Within DFT-r2SCAN, tetragonal Au2SrSi2 (space group I4/mmm) is found to have a Sr 4d PDOS at EF (states/eV/Sr atom) of 0.29, an Au 5d PDOS at EF (states/eV/Au atom) of 0.10 and a Si 3p PDOS at EF (states/eV/Si atom) of 0.34.